RbTlGe2Te3 (space group P213) by r2SCANh => unit cell volume 1044 Å³, number of formula units Z 4
N6TaTiW4 (space group P-6m2, #187) by GGA-PBEsol => unit cell volume (Z = 1) 121.0 Å³
ordered Ba0.4Sr0.4Ca0.2O (space group Cm, #8) by HSE => unit cell volume (20 atoms) 361.9 Å³
B4 MgSe by PET-OMat-S+D3(BJ) (machine-learned potential) => unit cell volume (4 atoms) 103.5 Å³
CsF6Ge2Na (space group Pm, #6) by r2SCAN+D3(BJ)-ATM+SOC => unit cell volume 223.1 Å³, number of formula units Z 1
C14H4Te12 (space group P-1, #2) by r2SCAN+D3(BJ) => unit cell volume 626.1 Å³, number of formula units Z 1
Ca2PaSi6 (space group R3m, #160) by r²SCAN => unit cell volume (hexagonal axes) 577.3 Å³, number of atoms in the cell 27
O4Zn2Zr (space group P4122, #91) by r²SCAN => unit cell volume (Z = 4) 331.0 Å³
KBe2BO3F2 (space group R-3c) by PET-OMat-S (machine-learned potential) => unit cell volume (hexagonal axes, 54 atoms) 673.6 Å³
tetragonal C2Ce (space group I4/mmm, #139) by r2SCAN+rVV10 => unit cell volume (6 atoms) 91.38 Å³
F6Li2V (space group R-3, #148) by r2SCAN+rVV10 => unit cell volume (hexagonal axes) 568.6 Å³, number of atoms in the cell 54
Gd6GeZn23 (space group Fm-3m, #225) by PBE+U => unit cell volume 2167 Å³, number of formula units Z 4
AuSn2 (space group Fm-3m) by GGA-PBEsol => unit cell volume (Z = 4) 297.9 Å³
BaSn (space group Cmcm, #63) by PET-OMat-S (machine-learned potential) => unit cell volume 326.5 Å³, number of atoms in the cell 8
WVC2 (space group Pmm2) by DFT-LDA => unit cell volume (Z = 1) 38.24 Å³
Pt3Rb2S4 (space group Fmmm, #69) by r²SCAN => unit cell volume (36 atoms) 914.8 Å³, volume per atom 25.41 Å³
GeLi2RaSe4 (space group I-42m, #121) by HSE => unit cell volume (Z = 2) 427.9 Å³
ordered Hf0.5Zr0.5O2 (space group I41/a, #88) by GGA-PBEsol => unit cell volume 264.5 Å³, number of atoms in the cell 24
NTi3 (space group P6322, #182) by r²SCAN => unit cell volume 110.2 Å³, number of formula units Z 2
KAs4O6(N3) (space group P6/mmm) by r²SCAN => unit cell volume (Z = 1) 226.8 Å³
BaFe2O4 (space group Ama2, #40) by PBE+U => unit cell volume (Z = 4) 465.9 Å³
As2Ga3In2Sb3 (space group R3m, #160) by GGA-PBEsol => unit cell volume (hexagonal axes) 854.8 Å³, number of formula units Z 3, volume per atom 28.49 Å³
MnPd5Sn (space group P4/mmm) by r²SCAN => unit cell volume (Z = 1) 116.5 Å³
PtRuScZr (space group F-43m, #216) by r²SCAN => unit cell volume 279.7 Å³, number of atoms in the cell 16, volume per atom 17.48 Å³
tetragonal Ge3Nb5 by r²SCAN => unit cell volume (Z = 4) 533.1 Å³
AgCu2SbTe4 (space group I-42m, #121) by PET-OMat-S (machine-learned potential) => unit cell volume 484.1 Å³, number of atoms in the cell 16
AsB2Sb (space group R3m, #160) by PBE+D3(BJ) => unit cell volume (hexagonal axes, 12 atoms) 189.0 Å³
TiC (space group P3m1) by GFN1-xTB (tight binding) => unit cell volume 66.93 Å³, number of formula units Z 3
ZrTaSi4 (space group F222) by PET-OMat-S (machine-learned potential) => unit cell volume 374.7 Å³, number of atoms in the cell 24, volume per atom 15.61 Å³
Mg5Sn3Sr (space group Cmcm, #63) by r²SCAN => unit cell volume 977.8 Å³, number of formula units Z 4
AsIn4N2P (space group Amm2, #38) by PET-MAD-S 1.6 (machine-learned potential) => unit cell volume (Z = 4) 663.3 Å³, volume per atom 20.73 Å³
BrLaO (space group P4/nmm, #129) by r2SCAN0 => unit cell volume (Z = 2) 130.1 Å³